First-principles data

Calculations on Li2SrMgCl6 in R3 with r2SCAN meta-GGA yield an electron DOS effective mass of 0.43 mₑ, a CB effective density of states at 300 K of 7e+18 cm⁻³, an energy of the next conduction band above the lowest one of 1.10 eV, a hole effective mass of 5.7 mₑ, a DOS effective mass m*_DOS (holes) of 7.7 mₑ and a NV (300 K) of 5.3e+20 cm⁻³.

Calculations on SrAg2RuCl8 in P-1 with r²SCAN+rVV10 yield an electron DOS effective mass of 7.5 mₑ, a CB effective density of states at 300 K of 5.2e+20 cm⁻³, a CB1–CB2 separation within the CBM spin channel of 0.11 eV, a hole effective mass of 8.5 mₑ, a DOS effective mass m*_DOS (holes) of 9.1 mₑ and a NV (300 K) of 6.9e+20 cm⁻³.

Calculations on O4PtZn2 in Imma with r2SCAN meta-GGA yield an electron DOS effective mass of 0.47 mₑ, a CB effective density of states at 300 K of 8e+18 cm⁻³, an energy of the next conduction band above the lowest one of 0.99 eV, a hole effective mass of 1.6 mₑ, a DOS effective mass m*_DOS (holes) of 1.9 mₑ and a NV (300 K) of 6.5e+19 cm⁻³.

With r²SCAN+rVV10, we obtain for C8H6BrN in P-1 an electron DOS effective mass of 4.6 mₑ, a CB effective density of states at 300 K of 2.5e+20 cm⁻³, an energy of the next conduction band above the lowest one of 0.16 eV, a hole effective mass of 5.3 mₑ, a DOS effective mass m*_DOS (holes) of 8.1 mₑ and a NV (300 K) of 5.8e+20 cm⁻³.

With r2SCAN meta-GGA, we obtain for ErK3O6Sm2 in C2/m an electron DOS effective mass of 1.4 mₑ, a CB effective density of states at 300 K of 4.3e+19 cm⁻³, an energy of the next conduction band above the lowest one of 0.70 eV, a hole effective mass of 2.5 mₑ, a DOS effective mass m*_DOS (holes) of 4.8 mₑ and a NV (300 K) of 2.6e+20 cm⁻³.

With r2SCAN meta-GGA, we obtain for AsF5K2O in I4mm an electron DOS effective mass of 0.82 mₑ, a CB effective density of states at 300 K of 1.9e+19 cm⁻³, an energy of the next conduction band above the lowest one of 3.75 eV, a hole effective mass of 7.4 mₑ, a DOS effective mass m*_DOS (holes) of 12 mₑ and a NV (300 K) of 1e+21 cm⁻³.

Calculations on O6SnSr2Ti in Fm-3m with r2SCAN meta-GGA yield an electron DOS effective mass of 16 mₑ, a CB effective density of states at 300 K of 1.6e+21 cm⁻³, an energy of the next conduction band above the lowest one of 0.00 eV, a hole effective mass of 1.8 mₑ, a DOS effective mass m*_DOS (holes) of 5.3 mₑ and a NV (300 K) of 3.1e+20 cm⁻³.

With r²SCAN+rVV10, we obtain for BiMgRb in P4/nmm an electron DOS effective mass of 0.10 mₑ, a CB effective density of states at 300 K of 7.9e+17 cm⁻³, an energy of the next conduction band above the lowest one of 0.43 eV, a hole effective mass of 0.53 mₑ, a DOS effective mass m*_DOS (holes) of 1.9 mₑ and a NV (300 K) of 6.5e+19 cm⁻³.

Calculations on Cd2Sn3O8 in C2/m with r2SCAN meta-GGA yield an electron DOS effective mass of 0.25 mₑ, a CB effective density of states at 300 K of 3e+18 cm⁻³, an energy of the next conduction band above the lowest one of 4.27 eV, a hole effective mass of 2.5 mₑ, a DOS effective mass m*_DOS (holes) of 5.7 mₑ and a NV (300 K) of 3.4e+20 cm⁻³.

With r2SCAN meta-GGA, we obtain for zinc monoxide (ZnO) in R3m an electron DOS effective mass of 0.19 mₑ, a CB effective density of states at 300 K of 2.1e+18 cm⁻³, an energy of the next conduction band above the lowest one of 3.25 eV, a hole effective mass of 1.9 mₑ, a DOS effective mass m*_DOS (holes) of 3.0 mₑ and a NV (300 K) of 1.3e+20 cm⁻³. Experiment gives ZnO (P63mc) a hole mass of 0.59 m_e (overall value).

Calculations on KHPO3F in P21 with r2SCAN meta-GGA yield an electron DOS effective mass of 0.55 mₑ, a CB effective density of states at 300 K of 1e+19 cm⁻³, an energy of the next conduction band above the lowest one of 0.63 eV, a DOS effective mass m*_DOS (holes) of 26 mₑ, a NV (300 K) of 3.3e+21 cm⁻³ and an energy separation between the two highest valence bands of 0.00 eV.

With r²SCAN+rVV10, we obtain for Hg3S4Tl2 in C2/c an electron DOS effective mass of 0.34 mₑ, a CB effective density of states at 300 K of 5.1e+18 cm⁻³, an energy of the next conduction band above the lowest one of 0.55 eV, a hole effective mass of 1.0 mₑ, a DOS effective mass m*_DOS (holes) of 3.7 mₑ and a NV (300 K) of 1.8e+20 cm⁻³.

With r²SCAN+rVV10, we obtain for Na3Tl3MgCl8 in R-3m an electron DOS effective mass of 0.63 mₑ, a CB effective density of states at 300 K of 1.3e+19 cm⁻³, an energy of the next conduction band above the lowest one of 0.53 eV, a hole effective mass of 0.96 mₑ, a DOS effective mass m*_DOS (holes) of 1.4 mₑ and a NV (300 K) of 4.1e+19 cm⁻³.

With r²SCAN+rVV10, we obtain for CdRb2Se4Th in P2/m an electron DOS effective mass of 0.44 mₑ, a CB effective density of states at 300 K of 7.4e+18 cm⁻³, an energy of the next conduction band above the lowest one of 0.10 eV, a hole effective mass of 0.91 mₑ, a DOS effective mass m*_DOS (holes) of 1.4 mₑ and a NV (300 K) of 4.2e+19 cm⁻³.

With r²SCAN+rVV10, we obtain for Cl3GaHg in P21 an electron DOS effective mass of 0.76 mₑ, a CB effective density of states at 300 K of 1.6e+19 cm⁻³, an energy of the next conduction band above the lowest one of 0.66 eV, a hole effective mass of 2.3 mₑ, a DOS effective mass m*_DOS (holes) of 4.7 mₑ and a NV (300 K) of 2.5e+20 cm⁻³.

With r²SCAN+rVV10, we obtain for Br4Cs in P21/c an electron DOS effective mass of 19 mₑ, a CB effective density of states at 300 K of 2.1e+21 cm⁻³, an energy of the next conduction band above the lowest one of 0.00 eV, a hole effective mass of 6.7 mₑ, a DOS effective mass m*_DOS (holes) of 9.1 mₑ and a NV (300 K) of 6.9e+20 cm⁻³.

Calculations on CaF6Os in R-3 with r2SCAN meta-GGA yield an electron DOS effective mass of 28 mₑ, a CB effective density of states at 300 K of 3.6e+21 cm⁻³, a CB1–CB2 separation within the CBM spin channel of 0.00 eV, a hole effective mass of 37 mₑ, a DOS effective mass m*_DOS (holes) of 17 mₑ and a NV (300 K) of 1.8e+21 cm⁻³.

With r2SCAN meta-GGA, we obtain for Cd2IP3 in C2/c an electron DOS effective mass of 0.49 mₑ, a CB effective density of states at 300 K of 8.5e+18 cm⁻³, an energy of the next conduction band above the lowest one of 0.74 eV, a hole effective mass of 0.70 mₑ, a DOS effective mass m*_DOS (holes) of 1.1 mₑ and a NV (300 K) of 2.9e+19 cm⁻³.

With r2SCAN meta-GGA, we obtain for ZrMo2O8 in C2/c an electron DOS effective mass of 2.0 mₑ, a CB effective density of states at 300 K of 7.1e+19 cm⁻³, an energy of the next conduction band above the lowest one of 0.15 eV, a hole effective mass of 3.5 mₑ, a DOS effective mass m*_DOS (holes) of 5.8 mₑ and a NV (300 K) of 3.5e+20 cm⁻³.

With r2SCAN meta-GGA, we obtain for IrO5Rb4 in I4 an electron DOS effective mass of 3.0 mₑ, a CB effective density of states at 300 K of 1.3e+20 cm⁻³, a CB1–CB2 separation within the CBM spin channel of 0.11 eV, a hole effective mass of 23 mₑ, a DOS effective mass m*_DOS (holes) of 17 mₑ and a NV (300 K) of 1.8e+21 cm⁻³.

Calculations on Fr2RbGdCl6 in Fm-3m with r²SCAN+rVV10 yield an electron DOS effective mass of 23 mₑ, a CB effective density of states at 300 K of 2.8e+21 cm⁻³, a CB1–CB2 separation within the CBM spin channel of 0.06 eV, an energy separation to the opposite-spin conduction band minimum of 0.80 eV, a hole effective mass of 3.9 mₑ and a DOS effective mass m*_DOS (holes) of 12 mₑ.

Calculations on As4Cu3Mg3O16 in P21/c with r2SCAN meta-GGA yield an electron DOS effective mass of 8.2 mₑ, a CB effective density of states at 300 K of 5.9e+20 cm⁻³, a CB1–CB2 separation within the CBM spin channel of 0.00 eV, an energy separation to the opposite-spin conduction band minimum of 0.07 eV, a hole effective mass of 7.0 mₑ and a DOS effective mass m*_DOS (holes) of 8.7 mₑ.

Calculations on InO8TaTe2 in Pca21 with r2SCAN meta-GGA yield an electron DOS effective mass of 0.86 mₑ, a CB effective density of states at 300 K of 2e+19 cm⁻³, an energy of the next conduction band above the lowest one of 0.14 eV, a hole effective mass of 2.2 mₑ, a DOS effective mass m*_DOS (holes) of 2.9 mₑ and a NV (300 K) of 1.2e+20 cm⁻³.

Calculations on Li3O6RhTl2 in C2/m with r2SCAN meta-GGA yield an electron DOS effective mass of 0.85 mₑ, a CB effective density of states at 300 K of 2e+19 cm⁻³, an energy of the next conduction band above the lowest one of 1.87 eV, a hole effective mass of 3.2 mₑ, a DOS effective mass m*_DOS (holes) of 6.0 mₑ and a NV (300 K) of 3.6e+20 cm⁻³.